First-principles data

Calculations on Nd3Ni13B2 (P6/mmm) with revPBE+D3 (remark: 4f moments left out) yield a spin magnetic moment of Ni of 0.29 μ_B.